{"compound": "Li3MnU3S8", "space_group": "#166", "method": "r²SCAN", "nearest neighbours (Mn–S) [Å]": 2.63, "nearest neighbours (Li–S) [Å]": 2.71, "nearest neighbours (U–S) [Å]": 2.72}
{"compound": "Y3CuSiSe7", "space_group": "#173", "method": "r²SCAN", "nearest neighbours (Si–Se) [Å]": 2.25, "nearest neighbours (Cu–Se) [Å]": 2.34, "nearest neighbours (Y–Se) [Å]": 2.87}
{"compound": "Tl2SeF", "space_group": "#129", "method": "r2SCAN+rVV10", "nearest neighbours (Tl–F) [Å]": 2.50, "nearest neighbours (Tl–Se) [Å]": 2.91}
{"compound": "Ca3Pt4Zn7", "space_group": "#12", "method": "r²SCAN", "nearest neighbours (Pt–Zn) [Å]": 2.52, "nearest neighbours (Ca–Pt) [Å]": 2.98}
{"compound": "Na3Li3MnBr8", "space_group": "#166", "method": "r2SCAN+U+rVV10", "nearest neighbours (Mn–Br) [Å]": 2.71, "nearest neighbours (Li–Br) [Å]": 2.75, "nearest neighbours (Na–Br) [Å]": 2.90}
{"compound": "Rb3In2Sb3", "space_group": "#63", "method": "r2SCAN+rVV10", "nearest neighbours (In–Sb) [Å]": 2.92, "nearest neighbours (Rb–Sb) [Å]": 3.39}
{"compound": "Pd6Cu3Ag2", "space_group": "R-3m", "method": "r²SCAN", "nearest neighbours (Pd–Cu) [Å]": 2.61, "nearest neighbours (Ag–Ag) [Å]": 2.76, "nearest neighbours (Pd–Pd) [Å]": 2.76}
{"compound": "OsGa3", "space_group": "P42/mnm", "method": "r²SCAN", "nearest neighbours (Os–Ga) [Å]": 2.43}
{"compound": "Sr2RhIrGa4", "space_group": "#38", "method": "r²SCAN", "nearest neighbours (Rh–Ga) [Å]": 2.55, "nearest neighbours (Ir–Ga) [Å]": 2.56, "nearest neighbours (Sr–Rh) [Å]": 3.03, "nearest neighbours (Sr–Ir) [Å]": 3.05}
{"compound": "K3CuCd2F9", "space_group": "#12", "method": "r2SCAN+U", "nearest neighbours (Cu–F) [Å]": 1.89, "nearest neighbours (Cd–F) [Å]": 2.19, "nearest neighbours (K–F) [Å]": 2.67}
{"compound": "ZrReSi", "space_group": "#189", "method": "r²SCAN", "nearest neighbours (Re–Si) [Å]": 2.46, "nearest neighbours (Zr–Si) [Å]": 2.73}
{"compound": "C22H28MnN6O10S2", "space_group": "#2", "method": "r2SCAN+rVV10", "nearest neighbours (Mn–O) [Å]": 2.19}
{"compound": "ScPdAl", "space_group": "#62", "method": "r²SCAN", "nearest neighbours (Pd–Al) [Å]": 2.54, "nearest neighbours (Sc–Pd) [Å]": 2.71}
{"compound": "CaIr2Zn5", "space_group": "#71", "method": "r²SCAN", "nearest neighbours (Ir–Zn) [Å]": 2.42, "nearest neighbours (Ca–Ir) [Å]": 3.11}
{"compound": "K2LaPu3O12", "space_group": "#12", "method": "r2SCAN+U", "nearest neighbours (Pu–O) [Å]": 1.81, "nearest neighbours (La–O) [Å]": 2.55, "nearest neighbours (K–O) [Å]": 2.64}
{"compound": "LiEu4(CN2)3I3", "space_group": "P63/mmc", "method": "r²SCAN", "nearest neighbours (C–N) [Å]": 1.23, "nearest neighbours (Eu–N) [Å]": 2.57, "nearest neighbours (Li–I) [Å]": 2.96}
{"compound": "YIrGe", "space_group": "P-62m", "method": "r²SCAN", "nearest neighbours (Ir–Ge) [Å]": 2.59, "nearest neighbours (Y–Ge) [Å]": 2.87}
{"compound": "CsMn4Cl9", "space_group": "I41/a", "method": "r2SCAN+U+rVV10", "nearest neighbours (Mn–Cl) [Å]": 2.46, "nearest neighbours (Cs–Cl) [Å]": 3.68}
{"compound": "CaRh2Si2", "space_group": "I4/mmm", "method": "r²SCAN", "nearest neighbours (Rh–Si) [Å]": 2.38, "nearest neighbours (Ca–Si) [Å]": 3.15}
{"compound": "Ti2CuZn", "space_group": "#123", "method": "r²SCAN", "nearest neighbours (Ti–Cu) [Å]": 2.74, "nearest neighbours (Ti–Zn) [Å]": 2.74}
{"compound": "MgCoF4", "space_group": "#121", "method": "r2SCAN+U", "nearest neighbours (Mg–F) [Å]": 1.97, "nearest neighbours (Co–F) [Å]": 2.02}
{"compound": "Na3CrRh2Se6", "space_group": "C2/m", "method": "r²SCAN", "nearest neighbours (Rh–Se) [Å]": 2.52, "nearest neighbours (Cr–Se) [Å]": 2.56, "nearest neighbours (Na–Se) [Å]": 2.95}
{"compound": "LaMnIrGe2", "space_group": "#119", "method": "r²SCAN", "nearest neighbours (Ir–Ge) [Å]": 2.51, "nearest neighbours (Mn–Ge) [Å]": 2.51, "nearest neighbours (La–Ge) [Å]": 3.22}
{"compound": "Fe2VSe4", "space_group": "#8", "method": "r2SCAN+rVV10", "nearest neighbours (Fe–Se) [Å]": 2.30, "nearest neighbours (V–Se) [Å]": 2.45}